{"compound": "SnGeSe3", "space_group": "P-31m", "system": "Sb substituting for Sn, 1 in 6", "method": "r2SCAN+rVV10", "cell parameter a [angstrom]": 6.680, "unit-cell parameter c [angstrom]": 6.799, "average bond length at the dopant site (6 nearest neighbors) [angstrom]": 2.909, "volume change per atom [%]": 0.911}